{"formula": "ScAl3N4(010) [wurtzite (11-20)]/Al4C3(0001) interface", "xc": "r2SCAN+rVV10", "separation work [J m⁻²]": 1.49, "smallest cross-interface atomic separation [Å]": 1.90, "interface dipole potential step ΔV [eV]": 0.108}
{"formula": "MgGa2Te2Se2", "sg": "P1", "xc": "r2SCAN+rVV10", "ΔE_f [eV per atom]": -0.73}
{"formula": "magnesium niobium vanadium oxide (MgNb4VO12)", "sg": "P1", "xc": "r2SCAN+U", "separation of the two highest valence bands in the VBM spin channel [eV]": 0.02}
{"formula": "Cu6Al2CrTiO10", "sg": "Cm", "xc": "r2SCAN+U", "volumetric mass density [g/cc]": 5.36}
{"formula": "manganese molybdenum fluoride (MnMoF6)", "sg": "R-3", "xc": "r2SCAN+U", "calculated energy gap [eV]": 1.92}
{"formula": "yttrium rhodium silicide (YRhSi)", "sg": "P21/c", "xc": "r²SCAN", "ΔE_f [eV per atom]": -1.09}
{"formula": "lithium niobate-type magnesium titanate", "xc": "HSE", "calculated energy gap [eV]": 5.11, "measured": "MgTiO3 (R-3): band gap 3.7 eV (298 K)"}
{"formula": "BiInTe3", "sg": "P21/m", "case": "holes", "xc": "r2SCAN with spin–orbit coupling", "remark": "The undoped crystal's own electrons and holes change the coefficient by 10 μV/K or more up to 10¹⁹ per cm³ at 300 K, up to 10²⁰ at 600 K and up to 10²⁰ at 900 K, and the second set's often at heavier doping and lower temperature too. Those values, of which some even have their sign reversed, hang on the gap, and on giving electrons and holes the same relaxation time. r2SCAN usually makes a gap too narrow. HSE06 gives these bands a gap of 0.24 eV", "thermopower at 600 K for a doping level of 1e+18 cm⁻³ [μV/K]": -67, "thermopower at 600 K for a doping level of 1e+19 cm⁻³ [μV/K]": -18, "thermopower at 600 K for a doping level of 1e+20 cm⁻³ [μV/K]": 184, "thermopower at 600 K for a doping level of 1e+21 cm⁻³ [μV/K]": 88}
{"formula": "Hf2GaB6", "sg": "P6/mmm", "xc": "GGA-PBEsol", "lowest zone-center optical phonon frequency (negative if imaginary) [cm^-1]": 76.32, "300 K lattice-scattering resistivity in the basal plane [μΩ·cm]": 14.75, "phonon-limited resistivity along the c axis at 300 K [μΩ·cm]": 11.86, "dimensionless electron–phonon coupling λ_el-ph": 0.445, "electron mean free path λ (300 K) [nm]": 9.595}
{"formula": "fluorite-type CoSi2", "sg": "Fm-3m", "case": "+1% biaxial strain in the (001) plane", "xc": "HSE", "DOS near E_F (about ±0.2 eV) [states/eV per atom]": 0.260, "mean magnitude of the group velocity on the Fermi surface [10⁵ m/s]": 9.730, "energy relative to the unstrained structure [meV/atom]": 1.650, "mean in-plane stress σ_∥ (positive = tensile) [GPa]": 2.272}
{"formula": "K2PbP2O7", "sg": "P-1", "xc": "r²SCAN", "effective mass of electrons at an angle of 22° to the normal of the (100) plane [mₑ]": 0.79, "conduction-band effective mass at 22° from [1−11] [mₑ]": 1.5, "effective electron mass at 18° to the ab-plane normal [mₑ]": 2.4}
{"formula": "ScMnPd2 intermetallic", "sg": "Fm-3m", "xc": "r²SCAN", "compression modulus [GPa]": 128}